Task: estimate the PET-OMAD-S (machine-learned potential) result for strontium fluoride (SrF2) (space group Pnma).
Answer: lowest ω_opt(Γ) (< 0 if imaginary) 54.41 cm^-1, average linear CTE at room temperature 22.80 10⁻⁶/K, thermodynamic Grüneisen parameter γth at room temperature 1.773, Cp(300 K) 70.68 J/(mol K) and absolute entropy at 298.15 K 86.82 J/(mol K)
In the lab, SrF2 (Fm-3m) shows a Grüneisen parameter of 1.62 (298 K, from thermal expansion, thermal and elastic data), a heat capacity of 69.9 J/(mol K) (295 K) and a standard entropy of 19.6 cal/(mol K) (single crystal, 298 K). In the lab, SrF2 (fluorite, Fm-3m) shows a linear thermal expansion coefficient of 18.4 10⁻⁶/K (300 K).

Q: What does DFT (PBEsol) give for ruthenium monoboride (RuB) (space group P63/mmc)?
A: The lowest ω_opt(Γ) (< 0 if imaginary) is 151.0 cm^-1, the average linear CTE at room temperature is 5.506 10⁻⁶/K, the α⊥c(300 K) is 5.661 10⁻⁶/K, the linear expansion coefficient α∥c at room temperature is 5.197 10⁻⁶/K, the thermodynamic Grüneisen parameter γth at room temperature is 1.715 and the Cp(300 K) is 38.38 J/(mol K).

Task: estimate the DFT (PBEsol) result for LuCaS2 (space group P4/mmm).
Answer: lowest ω_opt(Γ) (< 0 if imaginary) 110.8 cm^-1, average linear CTE at room temperature 12.01 10⁻⁶/K, α⊥c(300 K) 12.32 10⁻⁶/K, linear expansion coefficient α∥c at room temperature 11.39 10⁻⁶/K, thermodynamic Grüneisen parameter γth at room temperature 1.652 and Cp(300 K) 93.48 J/(mol K)

Task: estimate the DFT (PBEsol) result for tolovkite (IrSbS).
Answer: lowest ω_opt(Γ) (< 0 if imaginary) 105.6 cm^-1, average linear CTE at room temperature 6.119 10⁻⁶/K, thermodynamic Grüneisen parameter γth at room temperature 1.449, Cp(300 K) 68.22 J/(mol K) and absolute entropy at 298.15 K 83.76 J/(mol K)

Q: What does PET-OMAD-S (machine-learned potential) give for LiCu2Ge (space group Fm-3m)?
A: The lowest ω_opt(Γ) (< 0 if imaginary) is 115.8 cm^-1, the average linear CTE at room temperature is 24.08 10⁻⁶/K, the thermodynamic Grüneisen parameter γth at room temperature is 2.310, the Cp(300 K) is 95.08 J/(mol K) and the absolute entropy at 298.15 K is 131.88 J/(mol K).

Task: estimate the DFT (PBEsol) result for TiHf3CN3 (space group Pm-3m).
Answer: lowest ω_opt(Γ) (< 0 if imaginary) 151.7 cm^-1, average linear CTE at room temperature 6.171 10⁻⁶/K, thermodynamic Grüneisen parameter γth at room temperature 1.795, Cp(300 K) 156.88 J/(mol K) and absolute entropy at 298.15 K 158.64 J/(mol K)

Task: estimate the r2SCAN meta-GGA result for RuTa2 (space group I4/mmm).
Answer: lowest ω_opt(Γ) (< 0 if imaginary) 145.4 cm^-1, average linear CTE at room temperature 5.982 10⁻⁶/K, thermodynamic Grüneisen parameter γth at room temperature 1.837, Cp(300 K) 73.98 J/(mol K) and absolute entropy at 298.15 K 108.00 J/(mol K)

Task: estimate the r2SCAN meta-GGA result for In6PAs4Sb (space group Pmm2).
Answer: lowest ω_opt(Γ) (< 0 if imaginary) 36.54 cm^-1, average linear CTE at room temperature 4.615 10⁻⁶/K, thermodynamic Grüneisen parameter γth at room temperature 0.574, Cp(300 K) 284.5 J/(mol K) and absolute entropy at 298.15 K 468.4 J/(mol K)

Q: What does PET-OMAD-S (machine-learned potential) give for gallium oxide (Ga2O3) (space group R-3)?
A: The lowest ω_opt(Γ) (< 0 if imaginary) is 130.3 cm^-1, the average linear CTE at room temperature is 6.855 10⁻⁶/K, the thermodynamic Grüneisen parameter γth at room temperature is 1.096, the Cp(300 K) is 95.65 J/(mol K) and the absolute entropy at 298.15 K is 89.25 J/(mol K).
As measured, Ga2O3 (C2/m) has a linear thermal expansion coefficient of 7 10⁻⁶/K and a standard entropy of 20.23 cal/(mol K) (298 K). As measured, Ga2O3 (rhombic) has a heat capacity of 92.1 J/(mol K) (298 K).

Task: estimate the DFT (PBEsol) result for ordered In0.5Al0.5P (space group Pmm2).
Answer: lowest ω_opt(Γ) (< 0 if imaginary) 51.15 cm^-1, average linear CTE at room temperature 2.841 10⁻⁶/K, thermodynamic Grüneisen parameter γth at room temperature 0.412, Cp(300 K) 43.40 J/(mol K) and absolute entropy at 298.15 K 55.20 J/(mol K)

Task: estimate the r2SCAN meta-GGA result for Au2HfMg (space group Fm-3m).
Answer: lowest ω_opt(Γ) (< 0 if imaginary) 68.75 cm^-1, average linear CTE at room temperature 11.75 10⁻⁶/K, thermodynamic Grüneisen parameter γth at room temperature 2.168, Cp(300 K) 99.60 J/(mol K) and absolute entropy at 298.15 K 179.24 J/(mol K)

Q: What does DFT (PBEsol) give for delafossite CuScO2 (space group R-3m)?
A: The lowest ω_opt(Γ) (< 0 if imaginary) is 131.6 cm^-1, the α⊥c(300 K) is 5.918 10⁻⁶/K, the linear expansion coefficient α∥c at room temperature is -2.720 10⁻⁶/K, the thermodynamic Grüneisen parameter γth at room temperature is 0.494, the Cp(300 K) is 78.76 J/(mol K) and the absolute entropy at 298.15 K is 88.56 J/(mol K).